DFT results

crystal; symmetry; functional; remark; result
AlGa2PO7; Cm; r2SCAN; -; conventional cell volume (Z = 2) 236.1 Å³
ScZn2BiO6; R3; LDA; -; "conventional cell volume (hexagonal axes) 341.9 Å³; number of atoms in the cell 30"
Ba2SbTaO6; P4/mmm; r2SCAN; -; "conventional cell volume 151.1 Å³; number of formula units Z 1"
Ti2NbMn3; P4/mmm; PBEsol; -; "conventional cell volume 78.50 Å³; number of formula units Z 1"
AlNbO4; P-4m2; PBE; -; conventional cell volume (6 atoms) 60.62 Å³
MgZr2Rh; P4mm; HSE06; -; "conventional cell volume 78.19 Å³; number of atoms in the cell 4; volume per atom 19.55 Å³"
Li2MgC2O6; R-3; PBEsol; -; "conventional cell volume (hexagonal axes, 33 atoms) 300.0 Å³; volume per atom 9.092 Å³"
BaAg2S2; I41/amd; PET-OMAD-S (machine-learned potential); -; "conventional cell volume (Z = 4) 514.4 Å³; volume per atom 25.72 Å³"
Na2MnCl4; Pbam; r2SCAN; -; "conventional cell volume (14 atoms) 314.4 Å³; volume per atom 22.46 Å³"
AgAu3; Pm-3m; LDA; -; conventional cell volume (4 atoms) 65.91 Å³
Ta3Co2WMo3; R3; EAM (force field); -; conventional cell volume (hexagonal axes, 27 atoms) 422.4 Å³
Na6Cl5I; Cmmm; PET-OMat-S (machine-learned potential); -; "conventional cell volume (Z = 2) 608.7 Å³; volume per atom 25.36 Å³"
Cu3Mn4ThO12; Im-3; r2SCAN+U; -; conventional cell volume (Z = 2) 399.6 Å³
MnGa2; P4/mmm; r2SCAN; -; "conventional cell volume 48.09 Å³; number of formula units Z 1"
ZnRh7; Fm-3m; PBEsol; -; conventional cell volume (32 atoms) 430.7 Å³
KTaO3; Cmmm; SevenNet-0+D3(BJ) (machine-learned potential); -; "conventional cell volume 271.0 Å³; number of atoms in the cell 20"
BaTiO2S; P4/mmm; LDA; -; "conventional cell volume 77.27 Å³; number of formula units Z 1"
Pd2AuCu2; Cmcm; EAM (force field); doubtful: it relaxed to a cell whose proportions differ from the given one's by over 8%; "conventional cell volume 282.8 Å³; number of atoms in the cell 20; volume per atom 14.14 Å³"
hcp Co; P63/mmc; PBEsol; -; "conventional cell volume 20.73 Å³; number of atoms in the cell 2"
Mo3Pt5; Cmmm; r2SCAN+D3(BJ); -; "conventional cell volume (16 atoms) 240.3 Å³; volume per atom 15.02 Å³"
AuCoCl3; Cmc21; r2SCAN+D3(BJ); -; conventional cell volume (20 atoms) 455.2 Å³
ScHf2P2; P4/mbm; r2SCAN; -; "conventional cell volume 173.4 Å³; number of atoms in the cell 10"
La3LuO6; P-6m2; r2SCAN; -; "conventional cell volume 175.7 Å³; number of formula units Z 1"
Ir2S3; Pbcn; PET-OMATPES (a learned potential that was trained on r2SCAN), at its own relaxed structure and not DFT's; -; "conventional cell volume 317.2 Å³; number of atoms in the cell 20; volume per atom 15.86 Å³"